Simulation summary

crystal; symmetry; system; observed; method; result
NaTlBa₂Br₆; R3; -; -; r²SCAN+rVV10; computed E_gap 4.37 eV
PbTiO3; P21/m; -3% biaxial strain in the (100) plane; unstrained PbTiO3 (P4mm): electronic permittivity 7 (300 K), refractive index 2.6977 (at 589 nm); PBEsol; "lowest zone-center optical phonon frequency (negative if imaginary) 48.43 cm⁻¹; orientationally averaged electronic relative permittivity εr,∞ 5.699; polarization-averaged long-wavelength refractive index 2.387"
RbK₂SnSb₃; Cm; -; -; r²SCAN+rVV10; ΔEf -0.49 eV/atom
Hf₂IrAl₈; P4/mmm; -; -; PBEsol; DOS within ~0.4 eV of EF 0.372 states/eV per atom